DFT results

## Zr5In3 [Cmmm]
r2SCAN results
absorptive part of the interband relative permittivity at 0.5 eV: 94
absorptive part of the interband relative permittivity at 0.75 eV: 57
absorptive part of the interband relative permittivity at 1 eV: 40
absorptive part of the interband relative permittivity at 1.25 eV: 31
absorptive part of the interband relative permittivity at 1.5 eV: 27
absorptive part of the interband relative permittivity at 2 eV: 18

## RuMoZr2 [P4/mmm, no. 123]
r2SCAN results
absorptive part of the interband relative permittivity at 3 eV: 18
absorptive part of the interband relative permittivity at 5 eV: 13

## Zn4LaSr [Pmmm, no. 47]
r2SCAN results
absorptive part of the interband relative permittivity at 3 eV: 3.8
absorptive part of the interband relative permittivity at 5 eV: 5.9

## Al2Ga5Mg4 [P2/m, no. 10]
r2SCAN results
absorptive part of the interband relative permittivity at 0.5 eV: 184
absorptive part of the interband relative permittivity at 0.75 eV: 92
absorptive part of the interband relative permittivity at 1 eV: 62
absorptive part of the interband relative permittivity at 1.25 eV: 45
absorptive part of the interband relative permittivity at 1.5 eV: 36
absorptive part of the interband relative permittivity at 2 eV: 17

## Al2Mg2Sr [I4/mmm, no. 139]
r2SCAN results
absorptive part of the interband relative permittivity at 0.5 eV: 26
absorptive part of the interband relative permittivity at 0.75 eV: 17
absorptive part of the interband relative permittivity at 1 eV: 16
absorptive part of the interband relative permittivity at 1.25 eV: 17
absorptive part of the interband relative permittivity at 1.5 eV: 26
absorptive part of the interband relative permittivity at 2 eV: 17

## TiZrSe [P4/nmm, no. 129]
r2SCAN results
absorptive part of the interband relative permittivity at 0.5 eV: 31
absorptive part of the interband relative permittivity at 0.75 eV: 19
absorptive part of the interband relative permittivity at 1 eV: 20
absorptive part of the interband relative permittivity at 1.25 eV: 25
absorptive part of the interband relative permittivity at 1.5 eV: 19
absorptive part of the interband relative permittivity at 2 eV: 19

## BiSnBa [Immm, no. 71]
r2SCAN+rVV10 results
absorptive part of the interband relative permittivity at 0.5 eV: 38
absorptive part of the interband relative permittivity at 0.75 eV: 19
absorptive part of the interband relative permittivity at 1 eV: 18
absorptive part of the interband relative permittivity at 1.25 eV: 19
absorptive part of the interband relative permittivity at 1.5 eV: 16
absorptive part of the interband relative permittivity at 2 eV: 14

## NiTb2As2 [P6_3/mmc, no. 194]
r2SCAN results
absorptive part of the interband relative permittivity at 3 eV: 10
absorptive part of the interband relative permittivity at 5 eV: 9.6

## Y2Ni3Si5 [Ibam]
r2SCAN results
absorptive part of the interband relative permittivity at 0.5 eV: 63
absorptive part of the interband relative permittivity at 0.75 eV: 46
absorptive part of the interband relative permittivity at 1 eV: 37
absorptive part of the interband relative permittivity at 1.25 eV: 27
absorptive part of the interband relative permittivity at 1.5 eV: 20
absorptive part of the interband relative permittivity at 2 eV: 18

## Mg2PdCu [P4/mmm]
r2SCAN results
absorptive part of the interband relative permittivity at 0.5 eV: 46
absorptive part of the interband relative permittivity at 0.75 eV: 34
absorptive part of the interband relative permittivity at 1 eV: 14
absorptive part of the interband relative permittivity at 1.25 eV: 7.7
absorptive part of the interband relative permittivity at 1.5 eV: 5.1
absorptive part of the interband relative permittivity at 2 eV: 6.4

## In4Mg3Sr2 [Cmce, no. 64]
r2SCAN results
absorptive part of the interband relative permittivity at 3 eV: 9.0
absorptive part of the interband relative permittivity at 5 eV: 3.2

## ZnPt5Mg6 [P2/m, no. 10]
r2SCAN results
absorptive part of the interband relative permittivity at 3 eV: 8.7
absorptive part of the interband relative permittivity at 5 eV: 4.8

## AlAg3Sr4 [Pmm2, no. 25]
r2SCAN results
absorptive part of the interband relative permittivity at 0.5 eV: 77
absorptive part of the interband relative permittivity at 0.75 eV: 43
absorptive part of the interband relative permittivity at 1 eV: 26
absorptive part of the interband relative permittivity at 1.25 eV: 18
absorptive part of the interband relative permittivity at 1.5 eV: 13
absorptive part of the interband relative permittivity at 2 eV: 9.2

## Zn6HfMg2 [Immm, no. 71]
r2SCAN results
absorptive part of the interband relative permittivity at 0.5 eV: 77
absorptive part of the interband relative permittivity at 0.75 eV: 68
absorptive part of the interband relative permittivity at 1 eV: 59
absorptive part of the interband relative permittivity at 1.25 eV: 45
absorptive part of the interband relative permittivity at 1.5 eV: 32
absorptive part of the interband relative permittivity at 2 eV: 22

## Ca3Cd2Tl [Cmmm]
r2SCAN results
absorptive part of the interband relative permittivity at 3 eV: 5.9
absorptive part of the interband relative permittivity at 5 eV: 3.5

## PdCoV2 [P4/mmm, no. 123]
r2SCAN results
absorptive part of the interband relative permittivity at 3 eV: 23
absorptive part of the interband relative permittivity at 5 eV: 9.0

## CaMgAu5 [I-4m2]
r2SCAN results
absorptive part of the interband relative permittivity at 0.5 eV: 65
absorptive part of the interband relative permittivity at 0.75 eV: 47
absorptive part of the interband relative permittivity at 1 eV: 37
absorptive part of the interband relative permittivity at 1.25 eV: 36
absorptive part of the interband relative permittivity at 1.5 eV: 24
absorptive part of the interband relative permittivity at 2 eV: 16

## CuRhCoGe [F-43m, no. 216]
r2SCAN results
absorptive part of the interband relative permittivity at 3 eV: 8.8
absorptive part of the interband relative permittivity at 5 eV: 8.8

## Ti3CAs [Cmcm, no. 63]
r2SCAN results
absorptive part of the interband relative permittivity at 0.5 eV: 41
absorptive part of the interband relative permittivity at 0.75 eV: 39
absorptive part of the interband relative permittivity at 1 eV: 33
absorptive part of the interband relative permittivity at 1.25 eV: 30
absorptive part of the interband relative permittivity at 1.5 eV: 26
absorptive part of the interband relative permittivity at 2 eV: 18

## YLa3Ba3Se8 [R-3m, no. 166]
r2SCAN+rVV10 results
absorptive part of the interband relative permittivity at 3 eV: 0.38
absorptive part of the interband relative permittivity at 5 eV: 6.1

## Ru2MgLaGe2 [P4mm, no. 99]
r2SCAN results
absorptive part of the interband relative permittivity at 0.5 eV: 1.4
absorptive part of the interband relative permittivity at 0.75 eV: 0.87
absorptive part of the interband relative permittivity at 1 eV: 12
absorptive part of the interband relative permittivity at 1.25 eV: 19
absorptive part of the interband relative permittivity at 1.5 eV: 23
absorptive part of the interband relative permittivity at 2 eV: 18

## MoSi2-type FeAl2 [I4/mmm]
r2SCAN results
absorptive part of the interband relative permittivity at 3 eV: 28
absorptive part of the interband relative permittivity at 5 eV: 17

## Zn3AgLa2 [Fmmm, no. 69]
r2SCAN results
absorptive part of the interband relative permittivity at 3 eV: 6.0
absorptive part of the interband relative permittivity at 5 eV: 5.9

## Zn5PtIr [P4/mmm, no. 123]
r2SCAN results
absorptive part of the interband relative permittivity at 3 eV: 9.8
absorptive part of the interband relative permittivity at 5 eV: 5.7